First-principles data

When U3ThCs2O12 (R-3m) is calculated with r2SCAN meta-GGA, the cell volume (hexagonal axes) is 1086 Å³, the number of atoms in the cell is 54 and the volume per atom is 20.12 Å³.

When TaLuB4 (Immm) is calculated with r2SCAN meta-GGA, the unit-cell volume (Z = 2) is 118.0 Å³.

We ran PBE+U on NiAg3Na3O4 (P6_3mc) and found that its unit cell volume is 362.3 Å³ and its number of atoms in the cell is 22.

When CoPd2Si (Pnma) is calculated with r2SCAN meta-GGA, the unit cell volume is 219.7 Å³, the number of atoms in the cell is 16 and the volume per atom is 13.73 Å³.

We ran r2SCAN meta-GGA on PbGaZn2Li (I-4m2) and found that its unit-cell volume (10 atoms) is 212.3 Å³.

We ran r2SCAN+rVV10 on Zr2VW2ReO16 (P1) and found that its cell volume V is 279.4 Å³ and its number of atoms in the cell is 22.

We ran DFT (PBEsol) on Zr3HfC4 (Pm-3m) and found that its cell volume is 100.8 Å³ and its number of formula units Z is 1.

We ran DFT (PBEsol) on InTiHfC (P6_3mc) and found that its unit cell volume is 127.8 Å³ and its number of atoms in the cell is 8.

When ZrB12 (zirconium dodecaboride) (Fm-3m) is calculated with PBE0, the volume of the conventional unit cell (52 atoms) is 399.9 Å³.

When Fe2Sc3Si3 (Cmcm) is calculated with DFT (PBE), the conventional cell volume is 505.0 Å³ and the number of formula units Z is 4.

We ran DFT (PBEsol) on CuMgNaF6 (P312) and found that its unit cell volume is 113.0 Å³, its number of formula units Z is 1 and its volume per atom is 12.55 Å³.

When CrTi2Si2 (P4/mbm) is calculated with HSE06 hybrid DFT, the unit-cell volume (10 atoms) is 138.3 Å³.

When Sc2O2S (scandium oxysulfide) (P-3m1) is calculated with DFT (PBEsol), the volume of the unit cell is 66.11 Å³, the number of atoms in the cell is 5 and the volume per atom is 13.22 Å³.

When Sc2GeO5 (I4_1/amd) is calculated with rigid-ion Morse (force field), the cell volume V is 421.5 Å³ and the number of formula units Z is 4.

We ran r2SCAN meta-GGA on Li3PSe3S (Cm) and found that its unit cell volume (16 atoms) is 353.7 Å³.

We ran r2SCAN meta-GGA on KCa4B3O9 (Ama2) and found that its unit cell volume (68 atoms) is 792.2 Å³ and its volume per atom is 11.65 Å³.